{"formula": "Co3Cu4Al", "sg": "P3m1, No. 156", "xc": "GGA-PBEsol", "unit cell volume (Z = 1) [Å³]": 91.22}
{"formula": "kilchoanite (tricalcium disilicate)", "xc": "r²SCAN", "unit cell volume (Z = 8) [Å³]": 1278, "volume per atom [Å³]": 13.31}